Simulation summary

Q: What does hybrid DFT (HSE06) give for LaIr3Ge2 [P6/mmm] (remark: doubtful: it includes the strain energy of another functional's geometry)?
A: The energy of formation is -0.84 eV per atom.

Q: What does r²SCANh give for Ga16Al15Si2As31 [Cm]?
A: The net moment is 0.00 μB per atom.

Task: estimate the r²SCAN+rVV10 result for C8H12I2 [C2/c].
Answer: energy of formation -0.04 eV per atom

Q: What does DFT-PBEsol give for Ni2CuSn [P63/mmc]?
A: The density of states within about 0.2 eV of the Fermi level is 0.634 states/eV per atom, the shear modulus (Hill average) is 35.47 GPa, the Young's modulus (Hill average) is 98.76 GPa, the elastic constant C11 is 239.4 GPa, the elastic constant C12 is 157.2 GPa and the elastic constant C13 is 77.17 GPa.

Task: estimate the DSH result for Ca2Ti2SnSiO10 [C2] (+2.25% biaxial strain in the (010) plane, other dimensions held).
Answer: calculated smallest direct gap 5.778 eV

Q: What does DFT (r2SCAN) give for WPd4Cu [Pmmm]?
A: The field gradient Vzz (W) is 8.67 ×10²¹ V/m², the field gradient's asymmetry (W) is 0.48, the field gradient Vzz (Cu) is 0.85 ×10²¹ V/m², the field gradient's asymmetry (Cu) is 0.80, the quadrupole coupling size (Cu) is 4.51 MHz and the highest NQR line (Cu) is 2.49 MHz.

Task: estimate the r²SCAN with HSE06 band edges result for an interstitial hydrogen atom in fergusonite yttrium orthoniobate (remark: further charges may be stable).
Answer: transition level above valence band (+1/-1) 3.99 eV and transition level below conduction band (+1/-1) 1.24 eV

Task: estimate the PBEsol+DMFT result for VTi4S6Se4 [P3m1].
Answer: largest lasting moment of a d shell in the paramagnet 0.950 μB, largest instantaneous moment of a d shell 2.011 μB and mass enhancement of the quasiparticles 1.815

Task: estimate the r²SCAN+rVV10 result for rhombohedral B6As(0001) with a hexagonal PdTe(0001) overlayer (remark: this method failed a lab check: work of separation).
Answer: work of separation 2.02 J/m²

Q: What does DFT (r2SCAN) give for ScTaGa [P4/nmm]?
A: The mean Bader basin volume (Sc) is 12.3 Å³, the mean Bader basin volume (Ta) is 19.2 Å³ and the mean Bader basin volume (Ga) is 26.5 Å³.

Task: estimate the DFT (r2SCAN) result for BaLaZnRuO6 [I-4].
Answer: energy of formation -2.35 eV per atom

Task: estimate the hybrid DFT (HSE06) result for Fr2MnI5 [I4mm].
Answer: calculated least direct gap 0.76 eV

Q: What does DFT (r2SCAN) give for BaNb5O8 [P4/m]?
A: The bulk modulus is 187 GPa.

Task: estimate the DFT (r2SCAN) result for WCo3 [Pmmn].
Answer: density 12.9 g/cm³

Q: What does DFT (r2SCAN) give for vacancy-assisted diffusion of substitutional carbon on oxygen sites in α-quartz silicon(IV) oxide (net charge 0, unpaired electrons: 2) (remark: The r2SCAN search in the smaller supercell gave a path whose top lies 0.2 eV above this path's highest saddle in that same cell; this method missed its lab check)?
A: The migration barrier (in all three dimensions) is 4.34 eV.

Q: What does HISS give for Li5CuO4 [P-1] (remark: doubtful)?
A: The mean electron mass is 1.27 electron masses.